First-principles data

compound	symmetry	case	method	remark	density-of-states mass of the holes in HSE06 [mₑ]
AgAsO3	P-1	carriers: holes	HSE06 with spin-orbit coupling where it matters, at 300 K	-	6.96
DyCuOSe	P4/nmm, tetragonal	-	HSE06 with spin-orbit coupling where it matters, at 300 K	without spin-orbit coupling	2.21
TlCu15Zn8Ge8S32	P-4, tetragonal	carriers: holes	HSE06 with spin-orbit coupling where it matters, at 300 K	-	4.05